DFT results

- α-germanium monotelluride: QSGW with the vertex bandgap E$_g$ (QSGW + vertex) 0.76 eV, smallest direct gap in vertex-corrected quasiparticle self-consistent GW 1.01 eV; vs experiment: optical gap = 0.8 eV (crystalline, approximate absorption edge, probably Burstein-shifted above the true gap)